Computed values

[r2SCAN] Cu₄ScSi₄Y₂ (Immm): ħω_p (intraband, unscreened) = 3.16 eV, smallest principal value of unscreened ħω_p = 2.37 eV, lowest plasmon frequency = 15.96 eV, solar absorptance α_s (opaque) = 50 %, visible transmittance T_vis at a film thickness of 10 nm = 25 %, bandwidth of hyperbolic dispersion = 0.00 eV
[r2SCAN] As₂MoTa (Imm2): longest As–X distance (X = first-shell neighbor) = 2.607 angstrom